Computed values

According to r²SCAN, CrZn2Al8 (space group C2/m) has a chromium 3d density of states at the Fermi energy per eV per chromium atom of 0.73, a zinc 3d density of states at the Fermi energy per eV per zinc atom of 0.015 and an aluminum 3p density of states at the Fermi energy per eV per aluminum atom of 0.24. At the r²SCAN level, the strontium nickel iridium antimonide Sr2Ni3IrSb4 (space group P-4m2) shows a strontium 4d density of states at the Fermi energy per eV per strontium atom of 0.40, a nickel 3d density of states at the Fermi energy per eV per nickel atom of 0.73, an iridium 5d density of states at the Fermi energy per eV per iridium atom of 1.22, an antimony 5s density of states at the Fermi energy per eV per antimony atom of 0.065 and an antimony 5p density of states at the Fermi energy per eV per antimony atom of 0.41. At the r²SCAN level, the scandium rhodium silver boride Sc2Rh5AgB2 (space group P4/mbm) shows a scandium 3d density of states at the Fermi energy per eV per scandium atom of 0.37, a rhodium 4d density of states at the Fermi energy per eV per rhodium atom of 0.53, a silver 4d density of states at the Fermi energy per eV per silver atom of 0.13 and a boron 2p density of states at the Fermi energy per eV per boron atom of 0.24. According to r²SCAN, Ni3Pt intermetallic (space group Pnma) has a nickel 3d density of states at the Fermi energy per eV per nickel atom of 0.72 and a platinum 5d density of states at the Fermi energy per eV per platinum atom of 0.41. At the r²SCAN level, the gold aluminum phosphide Au4AlP10 (space group R3m) shows a gold 5d density of states at the Fermi energy per eV per gold atom of 0.29, an aluminum 3p density of states at the Fermi energy per eV per aluminum atom of 0.082 and a phosphorus 3p density of states at the Fermi energy per eV per phosphorus atom of 0.22. At the r²SCAN level, Sc2Fe9Al8 intermetallic (space group R-3m) shows a scandium 3d density of states at the Fermi energy per eV per scandium atom of 0.31, an iron 3d density of states at the Fermi energy per eV per iron atom of 0.64 and an aluminum 3p density of states at the Fermi energy per eV per aluminum atom of 0.19. According to r²SCAN, YAu4In3 intermetallic (space group R-3m) has an yttrium 4d density of states at the Fermi energy per eV per yttrium atom of 0.76, a gold 5d density of states at the Fermi energy per eV per gold atom of 0.080, an indium 5s density of states at the Fermi energy per eV per indium atom of 0.079 and an indium 5p density of states at the Fermi energy per eV per indium atom of 0.47. According to r²SCAN, SrPt2In2 intermetallic (space group C2/m) has a strontium 4d density of states at the Fermi energy per eV per strontium atom of 0.24, a platinum 5d density of states at the Fermi energy per eV per platinum atom of 0.25, an indium 5s density of states at the Fermi energy per eV per indium atom of 0.077 and an indium 5p density of states at the Fermi energy per eV per indium atom of 0.36. According to r²SCAN, the lanthanum iridium tin germanide La4Ir2Sn3Ge2 (space group C2/m) has a lanthanum 5d density of states at the Fermi energy per eV per lanthanum atom of 0.64, a lanthanum 4f density of states at the Fermi energy per eV per lanthanum atom of 0.081, an iridium 5d density of states at the Fermi energy per eV per iridium atom of 0.69, a tin 5s density of states at the Fermi energy per eV per tin atom of 0.030, a tin 5p density of states at the Fermi energy per eV per tin atom of 0.41 and a germanium 4s density of states at the Fermi energy per eV per germanium atom of 0.060. At the r²SCAN level, Ag3Au5 intermetallic (space group Pmm2) shows a silver 4d density of states at the Fermi energy per eV per silver atom of 0.047 and a gold 5d density of states at the Fermi energy per eV per gold atom of 0.086. According to r²SCAN, the strontium gold zinc silicide Sr2Au4ZnSi3 (space group P-4m2) has a strontium 4d density of states at the Fermi energy per eV per strontium atom of 0.54, a gold 5d density of states at the Fermi energy per eV per gold atom of 0.12, a zinc 3d density of states at the Fermi energy per eV per zinc atom of 0.008 and a silicon 3p density of states at the Fermi energy per eV per silicon atom of 0.48. At the r²SCAN level, Ba5SrAu4 (space group C2/m) shows a barium 5d density of states at the Fermi energy per eV per barium atom of 0.74, a strontium 4d density of states at the Fermi energy per eV per strontium atom of 0.46 and a gold 5d density of states at the Fermi energy per eV per gold atom of 0.021. At the r²SCAN level, YPt2Al intermetallic (space group Pnma) shows an yttrium 4d density of states at the Fermi energy per eV per yttrium atom of 0.62, a platinum 5d density of states at the Fermi energy per eV per platinum atom of 0.21 and an aluminum 3p density of states at the Fermi energy per eV per aluminum atom of 0.53. According to r²SCAN, NiRu2 (space group C2/c) has a nickel 3d density of states at the Fermi energy per eV per nickel atom of 1.13 and a ruthenium 4d density of states at the Fermi energy per eV per ruthenium atom of 0.86. According to r²SCAN, La2MgPd3Ge4 (space group P-4m2) has a lanthanum 5d density of states at the Fermi energy per eV per lanthanum atom of 0.47, a lanthanum 4f density of states at the Fermi energy per eV per lanthanum atom of 0.096, a palladium 4d density of states at the Fermi energy per eV per palladium atom of 0.24, a germanium 4s density of states at the Fermi energy per eV per germanium atom of 0.055 and a germanium 4p density of states at the Fermi energy per eV per germanium atom of 0.40. According to r²SCAN, W4MoCr5 intermetallic (space group P4/mmm) has a tungsten 5d density of states at the Fermi energy per eV per tungsten atom of 0.19, a molybdenum 4d density of states at the Fermi energy per eV per molybdenum atom of 0.24 and a chromium 3d density of states at the Fermi energy per eV per chromium atom of 0.58. At the r²SCAN level, HfZrAg3 (space group P4/nmm) shows a hafnium 5d density of states at the Fermi energy per eV per hafnium atom of 0.38, a zirconium 4d density of states at the Fermi energy per eV per zirconium atom of 0.62 and a silver 4d density of states at the Fermi energy per eV per silver atom of 0.023. At the r²SCAN level, Y3Cu3Ga8 intermetallic (space group Immm) shows an yttrium 4d density of states at the Fermi energy per eV per yttrium atom of 0.62, a copper 3d density of states at the Fermi energy per eV per copper atom of 0.12, a gallium 4s density of states at the Fermi energy per eV per gallium atom of 0.037 and a gallium 4p density of states at the Fermi energy per eV per gallium atom of 0.15. According to r²SCAN, Zr3Ru2Ag intermetallic (space group P4/mmm) has a zirconium 4d density of states at the Fermi energy per eV per zirconium atom of 0.67, a ruthenium 4d density of states at the Fermi energy per eV per ruthenium atom of 0.31 and a silver 4d density of states at the Fermi energy per eV per silver atom of 0.083. At the r²SCAN level, NiPtSn intermetallic (space group P2_1/m) shows a nickel 3d density of states at the Fermi energy per eV per nickel atom of 0.84, a platinum 5d density of states at the Fermi energy per eV per platinum atom of 0.25, a tin 5s density of states at the Fermi energy per eV per tin atom of 0.081 and a tin 5p density of states at the Fermi energy per eV per tin atom of 0.30. According to r²SCAN+rVV10, the barium bismuth phosphide Ba5Bi2P (space group C2/c) has a barium 5d density of states at the Fermi energy per eV per barium atom of 0.087, a bismuth 6s density of states at the Fermi energy per eV per bismuth atom of 0.003, a bismuth 6p density of states at the Fermi energy per eV per bismuth atom of 0.032 and a phosphorus 3p density of states at the Fermi energy per eV per phosphorus atom of 0.023. According to r²SCAN, SrCd (space group Pm-3m) has a strontium 4d density of states at the Fermi energy per eV per strontium atom of 0.78 and a cadmium 4d density of states at the Fermi energy per eV per cadmium atom of 0.006. At the r²SCAN level, CrNb3S6 (space group P6322) shows a chromium 3d density of states at the Fermi energy per eV per chromium atom of 0.35, a niobium 4d density of states at the Fermi energy per eV per niobium atom of 0.20 and a sulfur 3p density of states at the Fermi energy per eV per sulfur atom of 0.043. According to r²SCAN, CaCu4Ag intermetallic (space group F-43m) has a calcium 3d density of states at the Fermi energy per eV per calcium atom of 0.43, a copper 3d density of states at the Fermi energy per eV per copper atom of 0.13 and a silver 4d density of states at the Fermi energy per eV per silver atom of 0.026. At the r²SCAN level, AgCuSbS4 (space group Imma) shows a silver 4d density of states at the Fermi energy per eV per silver atom of 0.029, a copper 3d density of states at the Fermi energy per eV per copper atom of 0.13, an antimony 5s density of states at the Fermi energy per eV per antimony atom of 0.066, an antimony 5p density of states at the Fermi energy per eV per antimony atom of 0.008 and a sulfur 3p density of states at the Fermi energy per eV per sulfur atom of 0.12. At the r²SCAN+rVV10 level, HgBi2 intermetallic (space group I4/mmm) shows a mercury 5d density of states at the Fermi energy per eV per mercury atom of 0.012, a bismuth 6s density of states at the Fermi energy per eV per bismuth atom of 0.026 and a bismuth 6p density of states at the Fermi energy per eV per bismuth atom of 0.49. At the r²SCAN level, Y3Ni7Si2 (space group R-3m) shows an yttrium 4d density of states at the Fermi energy per eV per yttrium atom of 0.55, a nickel 3d density of states at the Fermi energy per eV per nickel atom of 0.68 and a silicon 3p density of states at the Fermi energy per eV per silicon atom of 0.37. According to r²SCAN, Mg8Pd2In intermetallic (space group C2/m) has a palladium 4d density of states at the Fermi energy per eV per palladium atom of 0.066, an indium 5s density of states at the Fermi energy per eV per indium atom of 0.068 and an indium 5p density of states at the Fermi energy per eV per indium atom of 0.52. At the r²SCAN level, LaNi4Ge2 (space group R-3m) shows a lanthanum 5d density of states at the Fermi energy per eV per lanthanum atom of 0.73, a lanthanum 4f density of states at the Fermi energy per eV per lanthanum atom of 0.10, a nickel 3d density of states at the Fermi energy per eV per nickel atom of 0.85, a germanium 4s density of states at the Fermi energy per eV per germanium atom of 0.027 and a germanium 4p density of states at the Fermi energy per eV per germanium atom of 0.42. According to r²SCAN, SrZn2In2 intermetallic (space group I4/mmm) has a strontium 4d density of states at the Fermi energy per eV per strontium atom of 0.48, a zinc 3d density of states at the Fermi energy per eV per zinc atom of 0.008, an indium 5s density of states at the Fermi energy per eV per indium atom of 0.058 and an indium 5p density of states at the Fermi energy per eV per indium atom of 0.40. According to r²SCAN, V4GaSn intermetallic (space group P4/mmm) has a vanadium 3d density of states at the Fermi energy per eV per vanadium atom of 1.08, a gallium 4s density of states at the Fermi energy per eV per gallium atom of 0.020, a gallium 4p density of states at the Fermi energy per eV per gallium atom of 0.098, a tin 5s density of states at the Fermi energy per eV per tin atom of 0.046 and a tin 5p density of states at the Fermi energy per eV per tin atom of 0.087. At the r²SCAN level, Sc2CuZn16 (space group R3m) shows a scandium 3d density of states at the Fermi energy per eV per scandium atom of 1.02, a copper 3d density of states at the Fermi energy per eV per copper atom of 0.065 and a zinc 3d density of states at the Fermi energy per eV per zinc atom of 0.006.